We ran r2SCAN on rhombohedral Ag6Ga3Al2 (R-3m, no. 166) and found that its cell volume V (hexagonal axes) is 554.7 Å³ and its number of formula units Z is 3.